Simulation summary

Crystal, Space group, Case, Theory, AMSET peak σS² along the most favourable axis divided by σS² along the least favourable axis at equal n-type doping and 300 K, "zT_max (n-type, 300 K, assumed κ_lat)", Electron deformation potential [eV], Electronic dielectric constant supplied to AMSET, Zero-frequency dielectric constant ε(0) given to AMSET, ħω_po [meV]
Ba3Co(CN)3, P63/m, "temperature: 300, carriers: electrons, doping: 19", r2SCAN meta-GGA, 1.3, 0.15, 1.1, 6.2, 13.9, 30